Computed values

DFT (r2SCAN) predicts that Cu₃Y₂ (space group Cmcm) has a volume of 19.6 Å³ per atom.

SevenNet-l3i5 (machine-learned potential) gives Al₃AgTi (space group P3m1) a volume of 18.2 Å³ per atom.

r²SCAN+U gives ilmenite-type VCuO₃ (space group R-3) a volume of 10.1 Å³ per atom.

r²SCAN+rVV10 gives Pb₅GeSe₆ (space group C2/m) a volume of 27.8 Å³ per atom.